O5 Pb2 W1 in C2/m was studied in a learned potential, harmonic, at constant volume, without any electrons' part, on a structure that the potential relaxed and DFT didn't, where its harmonic heat capacity at 298 K by a learned potential equals 161.6 J/(mol K).
Within PET-MAD, harmonic, at constant volume, on a structure that the potential relaxed and DFT didn't, Cu2 O4 Zn3 in Pca2_1 is found to have a harmonic heat capacity at 298 K by a learned potential of 181.8 J/(mol K).
Ba2NiAlN3 in P21/c was studied in PET-OMat, harmonic, at constant volume, on a structure that the potential relaxed and DFT didn't, where its harmonic heat capacity at 298 K by a learned potential equals 142.1 J/(mol K).
Within a learned potential, harmonic, at constant volume, without any electrons' part, on a structure that the potential relaxed and DFT didn't, Al1 Au1 S2 in R-3m is found to have a harmonic heat capacity at 298 K by a learned potential of 86.0 J/(mol K).
Within a learned potential, harmonic, at constant volume, on a structure that the potential relaxed and DFT didn't, Ge1 Mg2 N4 Si1 in Pc is found to have a harmonic heat capacity at 298 K by a learned potential of 126.4 J/(mol K).
F17 K3 Pb5 Th1 in Pm (element: F) was studied in PET-MAD, harmonic, at constant volume, on a structure that the potential relaxed and DFT didn't, where its harmonic heat capacity at 298 K by a learned potential equals 603 J/(mol K).
Within PET-OMat, harmonic, at constant volume, on a structure that the potential relaxed and DFT didn't, Co1 In1 Zn2 in P-42_1m is found to have a harmonic heat capacity at 298 K by a learned potential of 95.2 J/(mol K).
Ge1 In4 Se8 Tl2 in P4 was studied in a learned potential, harmonic, at constant volume, on a structure that the potential relaxed and DFT didn't, where its harmonic heat capacity at 298 K by a learned potential equals 362 J/(mol K).